First-principles data

| compound | symmetry | case | functional | Sommerfeld coefficient γ [mJ/(mol K²)] |
|---|---|---|---|---|
| O4 Ti1 W1 | C2/m | - | PBEsol+DMFT | 6.504 |
| Nb2SiC | P63/mmc | -1% biaxial strain in the (0001) plane | PBEsol+DMFT | 3.508 |
| Ru3 Ta1 | Pm3̄m | - | PBEsol+DMFT | 11.656 |
| Bi1 Co2 Mg1 O6 | R3 | at a pressure of 8 GPa | PBEsol+DMFT | 12.48 |
| Co4 Fe1 V3 | I4/mmm | - | PBEsol+DMFT | 30.512 |
| La2 Pd2 Zn1 | C2/m | - | PBEsol+DMFT | 7.295 |
| FeIr2Zn | P4/mmm | +3% biaxial strain in the (001) plane | PBEsol+DMFT | 41.16 |
| Ag1 Bi1 Ni6 | P4/mmm | - | PBEsol+DMFT | 60.032 |
| Co3 Ge4 Ni4 Ru1 | P3m1 | - | PBEsol+DMFT | 39.70 |
| Hf1 N1 S1 Ti1 | P3̄m1 | - | PBEsol+DMFT | 4.124 |
| Co2 La1 Y1 | Amm2 | - | PBEsol+DMFT | 37.180 |
| Cu1 Lu1 N1 O1 | P4/mmm | - | PBEsol+DMFT | 4.052 |